DFT results

Ag2BiO3 in Pnn2, electrons; HSE06 with spin–orbit coupling; Seebeck coefficient at 900 K (doping 1e+18 per cm³): -744 μV/K; Seebeck coefficient at 900 K (doping 1e+19 per cm³): -550 μV/K; Seebeck coefficient at 900 K (doping 1e+20 per cm³): -352 μV/K; Seebeck coefficient at 900 K (doping 1e+21 per cm³): -155 μV/K